Calculated properties

According to r2SCAN, Ru3B in Cmcm has an E_above_hull of 58 meV atom⁻¹, an E$_{coh}$ of 6.39 eV per atom, a DOS at the Fermi level of 0.78 per eV per atom, a band-structure Sommerfeld coefficient γ$_{band}$ of 7.32 mJ/(mol K²) and a density of 11.2 g/cm3. At the r2SCAN level, Ag$_2$Ba$_3$Si$_2$ in C2/m shows an E_above_hull of 64 meV atom⁻¹, an E$_{coh}$ of 3.39 eV per atom, a DOS at the Fermi level of 0.67 per eV per atom, a band-structure Sommerfeld coefficient γ$_{band}$ of 11.06 mJ/(mol K²) and a density of 5.15 g/cm3. According to r2SCAN, MgPd$_8$Pt$_2$ in C2/m has an E_above_hull of 25 meV atom⁻¹, an E$_{coh}$ of 4.37 eV per atom, a DOS at the Fermi level of 1.32 per eV per atom, a band-structure Sommerfeld coefficient γ$_{band}$ of 34.1 mJ/(mol K²), a density of 12.72 g/cm3 and a ΔH$_f$ (incl. SOC) of -0.201 eV per atom. According to r2SCAN+rVV10, harmonic, at constant volume, CuAu-I ordered In$_{0.5}$Ga$_{0.5}$As in P-4m2 has a harmonic heat capacity C$_V$ at 298 K (r2SCAN) of 47.0 J/(mol K). At the r2SCAN level, Ge$_5$Sr$_3$ in Fdd2 shows an E_above_hull of 31 meV atom⁻¹, an E$_{coh}$ of 3.68 eV per atom, a DOS at the Fermi level of 0.19 per eV per atom, a band-structure Sommerfeld coefficient γ$_{band}$ of 3.60 mJ/(mol K²) and a density of 4.81 g/cm3. According to PBEsol+DMFT, β-BMo in Cmcm (+0.8% biaxial strain in the (001) plane) has an electronic specific-heat coefficient γ of 2.428 mJ/(mol K²). In the lab, unstrained BMo (phase not stated) shows a Sommerfeld coefficient of 2.32 mJ/(mol K²). According to PBEsol+DMFT, CoCu$_8$Ni$_3$ in P-3m1 has an electronic specific-heat coefficient γ of 74.78 mJ/(mol K²). According to r2SCAN+rVV10, NH4Al(CO3)(OH)2 in Pnma has a Cv (T = 50 K) of 17 J/(mol K), a Cv (T = 100 K) of 52 J/(mol K), a Cv (T = 200 K) of 113 J/(mol K), a Cv (T = 298 K) of 157 J/(mol K), a Cv (T = 600 K) of 231 J/(mol K) and a Cv (T = 1000 K) of 277 J/(mol K). At the r2SCAN level, Ge$_2$PdSn$_3$Y$_3$ in P-62m shows an E_above_hull of 92 meV atom⁻¹, an E$_{coh}$ of 4.48 eV per atom, a DOS at the Fermi level of 0.51 per eV per atom, a band-structure Sommerfeld coefficient γ$_{band}$ of 10.89 mJ/(mol K²), a density of 7.02 g/cm3 and a ΔH$_f$ (incl. SOC) of -0.703 eV per atom. According to PBEsol+DMFT, Al$_5$CuIrTi in P3m1 (+2% biaxial strain in the (0001) plane) has an electronic specific-heat coefficient γ of 10.784 mJ/(mol K²). According to r2SCAN, BaMn$_4$O$_8$ in I4/m has an E_above_hull of 61 meV atom⁻¹, an E$_{coh}$ of 5.13 eV per atom, a DOS at the Fermi level of 0.20 per eV per atom, a band-structure Sommerfeld coefficient γ$_{band}$ of 6.0 mJ/(mol K²) and a density of 5.68 g/cm3. In experiments on BaMn4O8 (hollandite), the density is 4.9 g/cm³. According to r2SCAN, As$_2$C$_2$TaTi$_3$ in P3m1 has an E_above_hull of 31 meV atom⁻¹, an E$_{coh}$ of 6.32 eV per atom, a DOS at the Fermi level of 0.48 per eV per atom, a band-structure Sommerfeld coefficient γ$_{band}$ of 9.12 mJ/(mol K²), a density of 7.67 g/cm3 and a ΔH$_f$ (incl. SOC) of -0.952 eV per atom.